{"formula": "CuC₅N₂H₅I", "sg": "P1̄", "xc": "HSE06", "calculated electronic band gap [eV]": 1.6}
{"formula": "CoNi₂Ir", "sg": "Cm", "xc": "r²SCAN", "calculated electronic band gap [eV]": 0.0}